Simulation summary

r2SCAN gives Zn at infinite dilution in Co7ZnSi16 (space group No. 225) a heat of solution of the dopant of 0.79 eV, a heat of solution of the dopant at saturation of 0.79 eV, a change of volume by one atom of the dopant of 6.9 Å³ and a binding energy of the dopant with a vacancy of -0.13 eV.